Simulation summary

compound	space group	functional	result
Cl6CrV	R3	rev-vdW-DF2	unit cell volume (hexagonal axes, Z = 3) 529.9 Å³
gallium(II) sulfide	P-3m1	rev-vdW-DF2	unit cell volume (4 atoms) 87.28 Å³